GaFe3Ge2 (P6/mmm, hexagonal) by DFT-r2SCAN -> isochoric molar heat capacity at 50 K 28.2 J/(mol K), isochoric molar heat capacity at 100 K 79.8 J/(mol K), isochoric molar heat capacity at 200 K 124.2 J/(mol K), isochoric molar heat capacity at 298 K 137.4 J/(mol K), isochoric molar heat capacity at 600 K 146.4 J/(mol K), isochoric molar heat capacity at 1000 K 148.2 J/(mol K)
Ga2Co3Ge (Cmmm, orthorhombic) by DFT-r2SCAN -> isochoric molar heat capacity at 50 K 30.6 J/(mol K), isochoric molar heat capacity at 100 K 88.2 J/(mol K), isochoric molar heat capacity at 200 K 129.0 J/(mol K), isochoric molar heat capacity at 298 K 139.8 J/(mol K), isochoric molar heat capacity at 600 K 147.0 J/(mol K), isochoric molar heat capacity at 1000 K 148.8 J/(mol K)
Sn3Au3Sr (Pmmn, orthorhombic) by DFT-r2SCAN -> energy above the ground-state hull 26 meV atom⁻¹, cohesion energy 3.55 eV/atom, N(E_F) 0.32 per eV per atom, unrenormalized Sommerfeld coefficient γ_0 5.25 mJ/(mol K²), D_calc 10.19 g cm⁻³, formation energy E_f calculated with spin–orbit coupling (SOC) -0.435 eV/atom
Ru3Hf2Sb2 (R3m, rhombohedral) by DFT-r2SCAN -> isochoric molar heat capacity at 50 K 45.5 J/(mol K), isochoric molar heat capacity at 100 K 113.4 J/(mol K), isochoric molar heat capacity at 200 K 155.4 J/(mol K), isochoric molar heat capacity at 298 K 165.2 J/(mol K), isochoric molar heat capacity at 600 K 172.2 J/(mol K), isochoric molar heat capacity at 1000 K 173.6 J/(mol K)
Mg3YLa2 (P4/mmm, tetragonal) by DFT-r2SCAN -> energy above the ground-state hull 8 meV atom⁻¹, cohesion energy 2.97 eV/atom, N(E_F) 1.09 per eV per atom, unrenormalized Sommerfeld coefficient γ_0 15.48 mJ/(mol K²), D_calc 4.04 g cm⁻³
Y2Sc2In2O (I4/mmm) by DFT-r2SCAN -> energy above the ground-state hull 0.0 meV atom⁻¹, cohesion energy 4.79 eV/atom, N(E_F) 0.17 per eV per atom, unrenormalized Sommerfeld coefficient γ_0 2.87 mJ/(mol K²), D_calc 5.44 g cm⁻³
AlMg2Ca3 (Cmmm, orthorhombic) by DFT-r2SCAN -> energy above the ground-state hull 43 meV atom⁻¹, cohesion energy 2.34 eV/atom, N(E_F) 0.64 per eV per atom, unrenormalized Sommerfeld coefficient γ_0 9.12 mJ/(mol K²), D_calc 1.86 g cm⁻³
GaPdSc (P-62m, hexagonal) by DFT-r2SCAN -> energy above the ground-state hull 0.0 meV atom⁻¹, cohesion energy 4.55 eV/atom, N(E_F) 0.67 per eV per atom, unrenormalized Sommerfeld coefficient γ_0 4.74 mJ/(mol K²), D_calc 7.13 g cm⁻³